- SrAg2Au4 [I4/mmm]: r²SCAN computed band-gap energy 0.00 eV
- SrPdO3 [Cmcm]: HSE computed band-gap energy 2.11 eV
- ZrNi₄Zn₂Ge [P4/mmm, tetragonal]: HSE computed band-gap energy 0.00 eV
- NaBO₂ [R3̄c, rhombohedral]: BLYP computed band-gap energy 4.06 eV